DFT results

Fe$_2$CoNi [Pmmm, #47] by PBEsol => cell volume (4 atoms) 43.03 Å³
Zr$_2$InN [R3m, #160] by LDA => cell volume (hexagonal axes, 12 atoms) 200.5 Å³
GdPdCd [P$\bar{6}$2m, #189] by r²SCAN => cell volume (9 atoms) 197.8 Å³, volume per atom 21.98 Å³
WMn4SiB2 [I4/mcm] by r²SCAN => cell volume 360.3 Å³, number of atoms in the cell 32
ScGaO3 [P63/mmc] by PBEsol => cell volume 115.1 Å³, number of atoms in the cell 10
Al$_2$B$_3$N$_4$P [Imm2, #44] by PET-OMAD-S (machine-learned potential) => cell volume (20 atoms) 174.8 Å³
PtIr$_2$Si$_2$ [P$\bar{3}$m1, #164] by LDA => cell volume (5 atoms) 71.56 Å³, volume per atom 14.31 Å³
RbWF7 [R3m] by HSE06 => cell volume (hexagonal axes) 603.5 Å³, number of formula units Z 3
Pb$_2$SbVO$_6$ [Amm2, #38] by PBEsol => cell volume (Z = 2) 257.8 Å³
Pd$_3$S$_4$Cl$_2$ [C2/m, #12] by rev-vdW-DF2 => cell volume (Z = 2) 364.3 Å³
SmPd6In [P4/mmm] by r²SCAN => cell volume (Z = 2) 269.9 Å³
YScCl$_6$ [R3, #146] by PET-OMat-S+D3(BJ) (machine-learned potential) => cell volume (hexagonal axes) 666.7 Å³, number of atoms in the cell 24
MgZn3S3Te [P3m1] by PBE+D3(BJ) => cell volume 181.4 Å³, number of formula units Z 1
VSiC$_2$ [P6$_3$mc, #186] by PBEsol => cell volume 86.54 Å³, number of atoms in the cell 8, volume per atom 10.82 Å³
Ge$_2$As$_2$Se$_5$ [P$\bar{3}$m1, #164] by HSE06+D3 => cell volume (Z = 1) 192.5 Å³
SrY$_2$F$_8$ [P4/mmm, #123] by r²SCAN => cell volume 169.7 Å³, number of formula units Z 1